Calculated properties

When Sr3Pt8Au (space group R3m, No. 160) is calculated with r2SCAN meta-GGA, the Fermi-level DOS projected onto Sr 4d orbitals (per eV per Sr atom) is 0.32, the Fermi-level DOS projected onto Pt 5d orbitals (per eV per Pt atom) is 0.62 and the Fermi-level DOS projected onto Au 5d orbitals (per eV per Au atom) is 0.066.